Calculated properties

compound; symmetry; functional; result
Pd3IrSi4; P4mm; r2SCAN meta-GGA; unit cell volume (Z = 1) 112.6 Å³
Li3As; Fm-3m; r2SCAN meta-GGA; unit cell volume (16 atoms) 225.0 Å³
SnCdSr; P6_3mc; r2SCAN meta-GGA; unit cell volume (6 atoms) 175.6 Å³
V2TlCs3Br9; C2/m; r2SCAN+U+rVV10; "unit cell volume 1008 Å³; number of formula units Z 2; volume per atom 33.60 Å³"